Computed values

| crystal | space group | method | remark | result | expt. |
|---|---|---|---|---|---|
| cubic MnV2O4 | - | DFT (r2SCAN) | the magnetic order is undecided | magnetisation 0.46 T | saturation moment per atom = 0.3 μB (spinel) |
| rhombohedral NaIn2UBr6 | R3 | r2SCAN+U | - | magnetisation 0.096 T | - |
| Sr2InPuO6 | P21/c | r2SCAN+U | - | magnetisation 0.24 T | - |
| monoclinic Sr6Gd2Al4O15 | C2 | DFT (r2SCAN) | - | magnetisation 0.41 T | - |
| Ni2PtIn | P4/mmm | DFT (r2SCAN) | - | magnetisation 0.20 T; spin polarisation at Fermi level -55 % | - |
| monoclinic KBr2Cl6 | C2/c | r2SCAN+rVV10 | - | magnetisation 0.045 T; spin polarisation at Fermi level -79 % | - |
| monoclinic NaLiRhO3 | C2/m | DFT (r2SCAN) | - | magnetisation 0.19 T; spin polarisation at Fermi level -100 % | - |
| Cs2PdPu3O12 | C2/m | DFT (r2SCAN) | - | magnetisation 0.15 T | - |
| triclinic Na5Cu3(PO4)4 | P-1 | DFT (r2SCAN) | - | magnetisation 0.071 T; spin polarisation at Fermi level -100 % | - |
| Sr4Ru3O12 | Pmn21 | DFT (r2SCAN) | - | magnetisation 0.11 T; spin polarisation at Fermi level 66 % | - |
| orthorhombic W3O7(PO4) | P2_12_12_1 | r2SCAN+U | - | magnetisation 0.048 T; spin polarisation at Fermi level 23 % | - |
| monoclinic AgMnBr6 | C2/m | r2SCAN+U+rVV10 | - | magnetisation 0.20 T; spin polarisation at Fermi level 51 % | - |
| KPuSiSe4 | P-1 | r2SCAN+rVV10 | - | magnetisation 0.30 T | - |
| tetragonal Ti3Fe2Ni | P4/mmm | DFT (r2SCAN) | - | magnetisation 0.14 T; spin polarisation at Fermi level 13 % | - |
| cubic MoCrCo2 | Fm-3m | DFT (r2SCAN) | - | magnetisation 1.37 T; spin polarisation at Fermi level 66 % | - |
| La5ZnGa2 | I4/mcm | DFT (r2SCAN) | - | magnetisation 0.053 T; spin polarisation at Fermi level 5 % | - |
| tetragonal Rb2Cu2MnS4 | P4_2/mcm | DFT (r2SCAN) | - | magnetisation 0.17 T; spin polarisation at Fermi level 100 % | - |
| rhombohedral BaBe2VF8 | R-3 | r2SCAN+U | - | magnetisation 0.24 T | - |
| hexagonal LaMn6As4 | P-6m2 | DFT (r2SCAN) | - | magnetisation 0.045 T; spin polarisation at Fermi level 8 % | - |
| tetragonal Mn2Ni9Sb | P4/mmm | DFT (r2SCAN) | - | magnetisation 1.00 T; spin polarisation at Fermi level -25 % | - |
| rhombohedral LiV3I8 | R-3m | r2SCAN+U+rVV10 | - | magnetisation 0.24 T; spin polarisation at Fermi level 100 % | - |
| Yb3BiRu4O14 | R-3m | DFT (r2SCAN) | - | magnetisation 0.029 T; spin polarisation at Fermi level -17 % | - |
| Tl3U3NpS8 | R-3m | r2SCAN+rVV10 | - | magnetisation 0.33 T; spin polarisation at Fermi level 100 % | - |
| monoclinic FeAmI6 | C2/m | r2SCAN+U+rVV10 | - | magnetisation 0.037 T; spin polarisation at Fermi level 100 % | - |